First-principles data

compound	symmetry	system	theory	electron work function [eV]
Mg5Pd10Si16	F-43m	(1 0 0)-oriented surface, outermost layer Pd, subsurface 4 Si	r2SCAN	4.38